{"compound": "ZrPd3Al2 intermetallic", "space_group": "P4/mmm", "method": "r²SCAN", "mean atoms-in-molecules (AIM) basin volume for Zr [Å3]": 15.3, "mean atoms-in-molecules (AIM) basin volume for Pd [Å3]": 21.6, "mean atoms-in-molecules (AIM) basin volume for Al [Å3]": 6.4}
{"compound": "cesium cerium zinc sulfide CsCeZnS3", "space_group": "Cmcm", "method": "r2SCAN+rVV10", "mean atoms-in-molecules (AIM) basin volume for Cs [Å3]": 37.8, "mean atoms-in-molecules (AIM) basin volume for Ce [Å3]": 20.0, "mean atoms-in-molecules (AIM) basin volume for Zn [Å3]": 13.5, "mean atoms-in-molecules (AIM) basin volume for S [Å3]": 33.4}
{"compound": "SbOF3", "space_group": "P2_12_12_1", "method": "r²SCAN", "mean atoms-in-molecules (AIM) basin volume for Sb [Å3]": 8.8, "mean atoms-in-molecules (AIM) basin volume for O [Å3]": 14.9, "mean atoms-in-molecules (AIM) basin volume for F [Å3]": 14.1}
{"compound": "Sr2GaSbS5", "space_group": "Cmc2_1", "method": "r²SCAN", "mean atoms-in-molecules (AIM) basin volume for Sr [Å3]": 18.7, "mean atoms-in-molecules (AIM) basin volume for Ga [Å3]": 12.5, "mean atoms-in-molecules (AIM) basin volume for Sb [Å3]": 21.1, "mean atoms-in-molecules (AIM) basin volume for S [Å3]": 29.4}
{"compound": "rubidium sodium copper phosphide Rb3NaCu2P2", "space_group": "Pm", "method": "r2SCAN+rVV10", "mean atoms-in-molecules (AIM) basin volume for Rb [Å3]": 27.6, "mean atoms-in-molecules (AIM) basin volume for Na [Å3]": 12.0, "mean atoms-in-molecules (AIM) basin volume for Cu [Å3]": 21.6, "mean atoms-in-molecules (AIM) basin volume for P [Å3]": 37.8}
{"compound": "Ca2Au3Zn6 intermetallic", "space_group": "P-62m", "method": "r²SCAN", "mean atoms-in-molecules (AIM) basin volume for Ca [Å3]": 13.9, "mean atoms-in-molecules (AIM) basin volume for Au [Å3]": 28.4, "mean atoms-in-molecules (AIM) basin volume for Zn [Å3]": 16.4}
{"compound": "ScMn6GaSn5 intermetallic", "space_group": "P-6m2", "method": "r²SCAN", "mean atoms-in-molecules (AIM) basin volume for Sc [Å3]": 12.8, "mean atoms-in-molecules (AIM) basin volume for Mn [Å3]": 14.0, "mean atoms-in-molecules (AIM) basin volume for Ga [Å3]": 19.9, "mean atoms-in-molecules (AIM) basin volume for Sn [Å3]": 24.0}
{"compound": "Ta3W2Mo intermetallic", "space_group": "P4/mmm", "method": "r²SCAN", "mean atoms-in-molecules (AIM) basin volume for Ta [Å3]": 14.9, "mean atoms-in-molecules (AIM) basin volume for W [Å3]": 19.0, "mean atoms-in-molecules (AIM) basin volume for Mo [Å3]": 17.6}
{"compound": "americium technetium oxide AmTc2O8", "space_group": "P-3m1", "method": "r2SCAN+rVV10", "mean atoms-in-molecules (AIM) basin volume for Am [Å3]": 19.2, "mean atoms-in-molecules (AIM) basin volume for Tc [Å3]": 10.9, "mean atoms-in-molecules (AIM) basin volume for O [Å3]": 16.0}
{"compound": "cesium mercury zinc bromide Cs2HgZn2Br6", "space_group": "P-1", "method": "r2SCAN+rVV10", "mean atoms-in-molecules (AIM) basin volume for Cs [Å3]": 39.1, "mean atoms-in-molecules (AIM) basin volume for Hg [Å3]": 42.5, "mean atoms-in-molecules (AIM) basin volume for Zn [Å3]": 13.1, "mean atoms-in-molecules (AIM) basin volume for Br [Å3]": 40.3}
{"compound": "sodium lithium lead fluoride NaLiPbF6", "space_group": "P-31c", "method": "r²SCAN", "mean atoms-in-molecules (AIM) basin volume for Na [Å3]": 8.4, "mean atoms-in-molecules (AIM) basin volume for Li [Å3]": 2.9, "mean atoms-in-molecules (AIM) basin volume for Pb [Å3]": 13.1, "mean atoms-in-molecules (AIM) basin volume for F [Å3]": 16.1}
{"compound": "yttrium iron rhodium germanide YFeRhGe2", "space_group": "I-4m2", "method": "r²SCAN", "mean atoms-in-molecules (AIM) basin volume for Y [Å3]": 15.5, "mean atoms-in-molecules (AIM) basin volume for Fe [Å3]": 13.0, "mean atoms-in-molecules (AIM) basin volume for Rh [Å3]": 19.7, "mean atoms-in-molecules (AIM) basin volume for Ge [Å3]": 18.9}
{"compound": "Fe2CoAl", "space_group": "Pmmm", "method": "r²SCAN", "mean atoms-in-molecules (AIM) basin volume for Fe [Å3]": 12.8, "mean atoms-in-molecules (AIM) basin volume for Co [Å3]": 15.1, "mean atoms-in-molecules (AIM) basin volume for Al [Å3]": 6.4}
{"compound": "SrMg4Sn2 intermetallic", "space_group": "P4_2/mnm", "method": "r²SCAN", "mean atoms-in-molecules (AIM) basin volume for Sr [Å3]": 21.9, "mean atoms-in-molecules (AIM) basin volume for Mg [Å3]": 11.8, "mean atoms-in-molecules (AIM) basin volume for Sn [Å3]": 57.5}
{"compound": "silver tetrathioarsenate", "space_group": "I-42m", "method": "r²SCAN", "mean atoms-in-molecules (AIM) basin volume for Ag [Å3]": 22.2, "mean atoms-in-molecules (AIM) basin volume for As [Å3]": 15.0, "mean atoms-in-molecules (AIM) basin volume for S [Å3]": 25.1}
{"compound": "Rb3Ta2AsS11", "space_group": "Cc", "method": "r2SCAN+rVV10", "mean atoms-in-molecules (AIM) basin volume for Rb [Å3]": 27.2, "mean atoms-in-molecules (AIM) basin volume for Ta [Å3]": 12.0, "mean atoms-in-molecules (AIM) basin volume for As [Å3]": 22.5, "mean atoms-in-molecules (AIM) basin volume for S [Å3]": 28.2}